With r²SCAN+rVV10, we obtain for Sn6SbSe3S2 in No. 12 a formation energy relative to the convex hull of 87 meV/atom, a cohesive energy per atom of 3.48 eV per atom, a DOS(E_F) of 0.27 per eV per atom, a band value of the electronic specific heat coefficient of 7.7 mJ/(mol K²), a density ρ of 5.99 g/cc and a formation energy with SOC of -0.320 eV per atom.
With PBEsol+DMFT, we obtain for the (11-20) ZrTiAs2 surface in No. 160 (5.5 Å thick film) a Sommerfeld coefficient of 7.292 mJ/(mol K²).
With PBEsol+DMFT, we obtain for Co3Cu2Al in No. 12 a Sommerfeld coefficient of 62.58 mJ/(mol K²).
With PBEsol+DMFT, we obtain for the (0001) Fe3Si surface in No. 194 (6.1 Å thick film) a Sommerfeld coefficient of 59.40 mJ/(mol K²).